Computed values

Within r2SCAN+rVV10, LiHgAsS4 [I-4] is found to have a cell volume of 334.3 Å³ and a number of atoms in the cell of 14.
Within HSE, ZrTa2Si2 [P4/mbm] is found to have a cell volume of 164.1 Å³, a number of formula units Z of 2 and a volume per atom of 16.41 Å³.
IrPtNi4Al6 [I4mm] was studied in GGA-PBEsol, where its cell volume (24 atoms) equals 300.7 Å³.
zinc-blende CdSe [F-43m] was studied in DFT-LDA, where its cell volume equals 220.3 Å³ and its number of formula units Z equals 4.